{"formula": "Rh₂Sb", "sg": "Fm3̄m, cubic", "xc": "DFT-PBEsol", "unit cell volume (Z = 4) [Å³]": 212.0}
{"formula": "LaYO₃", "sg": "P3̄m1, trigonal", "xc": "MACE-MPA-0 (machine-learned potential)", "unit cell volume (Z = 2) [Å³]": 152.2}